Calculations on AlKSi (space group No. 129) with DFT (PBEsol) yield a ρ(300 K) of 69.7 micro-ohm cm.
With r2SCAN+rVV10, we obtain for Bi2Rb4O5 (space group No. 11) an atomic volume of 23.3 Å³ per atom.
With PET-OMat-S (machine-learned potential), we obtain for ZnLa (space group No. 221) (-0.5% (110) biaxial strain) a wavenumber of the lowest-lying optical phonon at the Brillouin zone centre (negative if imaginary) of 111.7 cm-1.
Calculations on Au3Mn6Y (space group No. 123) with DFT (r2SCAN) yield a magnetic moment of 0.00 μ_B/atom.
Calculations on CuGeP2 (space group No. 122) with revTPSS (remark: doubtful: it includes the strain energy of another functional's geometry) yield a formation enthalpy of 0.05 eV per atom.
Calculations on CuLa2KTeS3 (space group No. 63) with DFT (r2SCAN) yield a density ρ of 4.35 g/cm3, an energy above the convex hull of competing phases of 35 meV/atom and a cohesive energy of the solid of 4.78 eV per atom.
With DFT (PBEsol), we obtain for rutile ZnF2 (space group P42/mnm) a bulk modulus B of 113 GPa. In the lab, ZnF2 (P42/mnm) shows a bulk modulus of 105.2 GPa (adiabatic).
With r2SCAN+rVV10, we obtain for K5Sb3 (space group No. 63) a calculated E_g^dir of 0.43 eV.
With r2SCAN+U, we obtain for V2ThO6 (space group No. 65) a density ρ of 6.54 g/cm3, an energy above the convex hull of competing phases of 62 meV/atom and a total density of states (TDOS) at E_F of 0.12 per eV per atom.
With DFT-LDA, we obtain for strontiofluorite (SrF2) (-2.4% (001) biaxial strain) a wavenumber of the lowest-lying optical phonon at the Brillouin zone centre (negative if imaginary) of 259.9 cm-1.
With DFT (PBEsol), we obtain for Pb3MgS4 (space group No. 221) a shear sound speed (polycrystalline) of 2.274 km s⁻¹ and an elastic Debye temperature θ_D of 260.7 K.
Calculations on TiNbMoAl (space group F-43m) with revPBE (remark: doubtful) yield a DOS near E_F (about ±0.2 eV) of 0.360 states/eV per atom.